DFT results

HfZrN2 in C2/m; PBE; unit-cell volume (16 atoms) 191.3 Å³
chalcopyrite MgSiN2; TPSS; cell volume V 171.2 Å³; number of atoms in the cell 16
Al2B2SbP3 in Fmm2; PBEsol; unit cell volume 553.0 Å³; number of formula units Z 4
Sc2GeSe in R-3m; OFR2; unit-cell volume (hexagonal axes) 244.9 Å³; number of formula units Z 3
PbBiO2Br in I4mm; PET-OMAD-S (machine-learned potential); volume of the unit cell (10 atoms) 200.9 Å³
Ba3Sc2WO9 in P-3m1; r²SCAN; cell volume 210.0 Å³; number of atoms in the cell 15
La3PS2 in P-3m1; r²SCAN+rVV10; cell volume (6 atoms) 156.2 Å³; volume per atom 26.04 Å³
TiScBr6 in R-3; GAM; unit cell volume (hexagonal axes, Z = 3) 718.3 Å³